First-principles data

DFT (r2SCAN) run on Ni6In2N [P4/mmm] finished: ρλ figure of merit along the worst transport axis = 26.6 ×10⁻¹⁶ Ω m²
r2SCAN+rVV10 run on orthorhombic Ca3Mn2O7 [No. 36], chlorine substitutional on oxygen (site 3 of 4), 1 out of 28 (remark: not the ground state) finished: total spin moment m_s of the cell = 25 μ_B, maximum local spin moment = 2.813 μ_B
DFT (r2SCAN) run on triclinic Zr2ON2 [No. 1] finished: ∂E_g/∂p = -4.4 meV/GPa, calculated volumetric deformation potential of the energy gap = 0.93 eV, calculated direct-gap volume deformation potential a_V = 0.17 eV, inverse volume compressibility = 212 GPa
DFT (r2SCAN) run on orthorhombic MgAl [No. 51] finished: principal component of the electric field gradient at the magnesium site = 0.21 ×10²¹ V/m², magnesium electric field gradient (EFG) asymmetry parameter = 0.47, Mg NQCC (absolute value) = 0.998 MHz, highest nuclear quadrupole resonance frequency of magnesium = 0.288 MHz, principal component of the electric field gradient at the aluminum site = -0.33 ×10²¹ V/m², aluminum electric field gradient (EFG) asymmetry parameter = 0.62
r2SCAN+rVV10 run on monoclinic (H3O)2SnCl6·8H2O [No. 14], recoil-free γ-ray resonance absorption by tin-119 finished: isomer shift at Sn nuclei (CaSnO3 or SnO2 standard) = 0.65 mm/s, Mössbauer quadrupole splitting of tin = 0.22 mm/s, principal component of the electric field gradient at the tin site = -2.57 ×10²¹ V/m², tin electric field gradient (EFG) asymmetry parameter = 0.25
r2SCAN+U run on trigonal Ra3Fe2AmO9 [No. 164] finished: magnitude of m_s(Fe) with SOC = 3.85 μ_B, magnitude of m_s(Am) with SOC = 3.23 μ_B
r2SCAN+rVV10 run on a-Hf0.68Zr0.17Al0.1Si0.05O1.418N0.355 (remark: a learned potential made the glass) finished: harmonic specific heat at 100 K = 0.123 J/(g K), harmonic specific heat at 150 K = 0.185 J/(g K), harmonic specific heat at 200 K = 0.235 J/(g K), harmonic specific heat at 250 K = 0.274 J/(g K), harmonic specific heat at room temperature = 0.303 J/(g K), harmonic specific heat at 400 K = 0.340 J/(g K)
PET-OMAD-S (machine-learned potential) run on MgCdSe2 [I-42d] finished: directionally averaged lattice thermal conductivity κ_L at room temperature = 3.985 W m-1 K-1, κ_lat ⊥ c at room temperature = 3.994 W m-1 K-1, c-axis lattice thermal conductivity at room temperature = 3.969 W m-1 K-1, average κ_L at room temperature (isotopically pure) = 4.059 W m-1 K-1
DFT (r2SCAN) run on η-AuSn4 (010) [No. 68] finished: E_vac − E_F = 4.05 eV
DFT (r2SCAN) run on SrMgCd2F8 [P2/m] finished: calculated smallest direct gap = 5.10 eV
r2SCAN+rVV10 run on orthorhombic Mn3Au5 [No. 65], P = 6 GPa finished: calculated band gap = 0.00 eV
DFT (r2SCAN) run on orthorhombic ZnAlON [No. 26] finished: elastic stiffness constant C11 = 309 GPa, elastic stiffness constant C12 = 118 GPa, elastic stiffness constant C13 = 96.4 GPa, elastic stiffness constant C22 = 275 GPa, elastic stiffness constant C23 = 117 GPa, elastic stiffness constant C33 = 307 GPa